Formula  Space group  Functional  Reflectance at 450 nm [%]  Reflectance at 550 nm [%]  Reflectance at 633 nm [%]  Reflectance at 650 nm [%]
As₂CuSc₆  #189  DFT-r2SCAN  34  40  47  48
Ta3WMn4  Pmmm  DFT-r2SCAN  59  61  58  58
AsLa₂Pd₂Si  #187  DFT-r2SCAN  37  31  46  47
CuIn₂Ir  #38  DFT-r2SCAN  52  55  59  60
Ca₂Rh₁₂Si₇  #147  DFT-r2SCAN  51  55  57  58
Y2AlSe  Cmcm  DFT-r2SCAN  31  41  44  44
AsLiRu  #129  DFT-r2SCAN  50  51  46  45
Ag₂Ca₃Ge₃  #63  DFT-r2SCAN  51  46  46  45
AgCaLaMg  #216  DFT-r2SCAN  45  54  50  52
CTeY₂  #160  DFT-r2SCAN  33  30  38  37
RhSbY  #189  DFT-r2SCAN  45  44  43  43
Mn₄Ta₅Ti  #123  DFT-r2SCAN  58  56  57  57
As₂BiP₃Sc₆  #12  DFT-r2SCAN  41  40  41  41
Ir2VSi  P4/mmm  DFT-r2SCAN  50  54  50  49
CuNbPd₆  #123  DFT-r2SCAN  64  69  64  63
Au₆CuGa₂  #12  DFT-r2SCAN  62  71  75  76
AuNiSe₂  #166  DFT-r2SCAN  31  40  35  33
AlRhTi  #189  DFT-r2SCAN  50  58  53  54
CaHgPb  #194  DFT-r2SCAN  63  67  70  69
Ba2Pd4In5  Fmmm  DFT-r2SCAN  43  54  68  69
Hf₂IrZr  #63  DFT-r2SCAN  49  55  54  55
GaRu₄ScZr₂  #166  DFT-r2SCAN  49  48  42  42
CaPt2Al  P63/mmc  DFT-r2SCAN  51  46  52  54
AgLaSc₂  #123  DFT-r2SCAN  61  61  55  55